| Crystal | Symmetry | Method | Result |
|---|---|---|---|
| Zr₄As₂O₁₃ | C2, #5 | r2SCAN meta-GGA | unit cell volume 586.7 Å³; number of formula units Z 2 |
| KTlO₂ | R3̄m, #166 | r2SCAN meta-GGA | cell volume (hexagonal axes) 188.5 Å³; number of formula units Z 3 |
| TiPtPd2Si4 | Pm | DFT (PBEsol) | conventional cell volume 119.3 Å³; number of atoms in the cell 8 |
| Ga₄AlAs₅ | I4̄, #82 | DFT (PBEsol) | conventional cell volume 460.3 Å³; number of formula units Z 2; volume per atom 23.02 Å³ |
| Zr₂Nb₂CN₃ | Cmmm, #65 | r2SCAN meta-GGA | unit cell volume 186.4 Å³; number of atoms in the cell 16 |
| Ca₂OSe | I4̄2d, #122 | PET-OMat-S (machine-learned potential) | volume of the unit cell (16 atoms) 359.0 Å³ |
| KAuS₂ | P4/mbm, #127 | optB88-vdW | conventional cell volume (8 atoms) 196.1 Å³ |
| CsMg₄P₃ | P4/mmm, #123 | HSEsol | unit cell volume 196.3 Å³; number of formula units Z 1 |
| Hf₄PtMg | C2/m, #12 | r2SCAN meta-GGA | unit-cell volume 242.0 Å³; number of atoms in the cell 12 |
| V₃PtB₄ | Pmmm, #47 | r2SCAN meta-GGA | cell volume (8 atoms) 75.30 Å³ |
| Rb₂LaScS₄ | P3̄m1, #164 | PET-MAD-S 1.6 (machine-learned potential) | cell volume V (Z = 1) 220.0 Å³ |
| YMg₂Ni₉ | R3̄m, #166 | r2SCAN meta-GGA | volume of the unit cell (hexagonal axes) 468.4 Å³; number of atoms in the cell 36; volume per atom 13.01 Å³ |
| baddeleyite-type NbNO | P21/c | MACE-MPA-0 (machine-learned potential) | unit-cell volume 133.7 Å³; number of formula units Z 4 |
| NbRh₂Zn | P4/mmm, #123 | r2SCAN+SOC | unit-cell volume 58.13 Å³; number of formula units Z 1 |
| ScNiP | Pnma, #62 | DFT (PBE) | unit cell volume (12 atoms) 168.7 Å³ |
| Pb₃SnS₄ | Pmn2₁, #31 | PET-MAD-S 1.6 (machine-learned potential) | unit cell volume (Z = 2) 427.2 Å³ |
| AuLi₂S₂ | I4/mmm, #139 | r2SCAN+D3(BJ) | cell volume V 179.6 Å³; number of atoms in the cell 10 |
| Zr₄P₃O | Cmmm, #65 | DFT (PBEsol) | cell volume 263.4 Å³; number of formula units Z 2 |
| Zr₄InAlN₂ | P6̄m2, #187 | DFT (PBEsol) | conventional cell volume 132.6 Å³; number of atoms in the cell 8; volume per atom 16.58 Å³ |
| 1T-VI₂ | - | r2SCAN meta-GGA | conventional cell volume 102.5 Å³; number of formula units Z 1 |
| Ti₄Pt | R3̄m, #166 | r2SCAN+SOC | unit cell volume (hexagonal axes, Z = 3) 240.6 Å³ |
| LaFeO₃ | Imma, #74 | SevenNet-l3i5 (machine-learned potential) | cell volume (Z = 4) 250.9 Å³ |
| WTiC2 | P-6m2 | MACE-MPA-0 (machine-learned potential) | conventional cell volume 48.03 Å³; number of formula units Z 1 |
| ScPdAl₂ | Cmcm, #63 | r2SCAN meta-GGA | unit-cell volume (Z = 4) 276.0 Å³ |